Computed values

Ca<sub>2</sub>RhZn in P2<sub>1</sub>/m, #11; DFT-r2SCAN; net magnetic moment 0.00 μB/formula unit
Ga<sub>2</sub>SiO<sub>3</sub> in P4/n, #85; DFT-r2SCAN; net magnetic moment 0.00 μB/formula unit
SrFeOSe in Pnma, #62; DFT-r2SCAN; net magnetic moment 0.00 μB/formula unit
AlVO<sub>3</sub> in R3c, #161; DFT-PBE; net magnetic moment 2.0 μB/formula unit
CdC<sub>2</sub>Br<sub>2</sub> in P-3m1, #164; vdW-DF-cx; net magnetic moment 0.00 μB/formula unit
Ba<sub>2</sub>CeMoO<sub>6</sub> in Fm-3m, #225; DFT-r2SCAN; net magnetic moment 2.0 μB/formula unit
SrIn2RuO6 in P21; DFT-r2SCAN (remark: the magnetic order is undecided); net magnetic moment 2.0 μB/formula unit
IrPdBe<sub>2</sub> in Fm-3m, #225; DFT-r2SCAN; net magnetic moment 0.00 μB/formula unit